According to r²SCAN, tetragonal NpMn2Ge2 (I4/mmm, No. 139) has a Np 6d PDOS at E_F (states/eV/Np atom) of 0.32, a Np 5f PDOS at E_F (states/eV/Np atom) of 0.20, a Mn 3d PDOS at E_F (states/eV/Mn atom) of 0.31, a Ge 4s PDOS at E_F (states/eV/Ge atom) of 0.013 and a Ge 4p PDOS at E_F (states/eV/Ge atom) of 0.11.

According to r²SCAN+rVV10, the LaCuOS(001)/SiC(110) [F-43m] interface has a work of separation of 1.84 J/m^2, a minimum atom–atom distance between film and substrate of 1.95 angstrom and an interface dipole potential step ΔV of -0.71 eV.

According to r²SCAN, monoclinic CsK2NpO4 (C2/m, No. 12) has an absolute value of the spin moment μ_S at the Np site (SOC included) of 1.61 μB and a total spin magnetization with SOC of 1.90 μB per formula unit.

At the r²SCAN level, hexagonal Ba4OF6 (P6_3mc, No. 186) shows an E_above_hull of 55 meV/atom, a cohesive energy E_c of 5.35 eV/atom and a ρ of 5.10 g/cm^3.

According to PET-OMat-S (machine-learned potential), tetragonal CrFe5Zn2 (I4/mmm, No. 139) has an average volume per atom of 11.9 Å³/atom.

At the r²SCAN level, Cu2O (Pn-3m) shows an E_above_hull of 27 meV/atom, a cohesive energy E_c of 4.03 eV/atom and a ρ of 6.21 g/cm^3. When it is measured, the cohesive energy is 3.8 eV per atom (heat of atomization of crystalline solid) and the density is 6.1 g/cm³ (cuprite, specific gravity).

At the r²SCAN+D3(BJ) level, 1T-Nb2CS2 ([1-100], [0001] shear strain component = +0.75%) shows a density of states within about 0.2 eV of the Fermi energy of 0.288 states/eV per atom, a ΔE vs. the undeformed cell of 0.068 meV/atom and a stress in shear of 0.160 GPa.

At the r²SCAN+rVV10 level, monoclinic Na2Sr3US6 (C2/m, No. 12) shows a net magnetic moment μ of 0.00 Bohr magnetons per atom.